First-principles data

r²SCAN run on PtLa2Ge (P21/m) finished: total spin moment per formula unit = 0.00 μB
r²SCAN run on Ni4CaO8 (R-3m) (remark: other calculations of this phase find no net moment) finished: total spin moment per formula unit = 1.98 μB
r²SCAN run on RhMgLa (Pnma) finished: total spin moment per formula unit = 0.00 μB
r²SCAN run on Mn5S6 (C2/m) finished: total spin moment per formula unit = 0.00 μB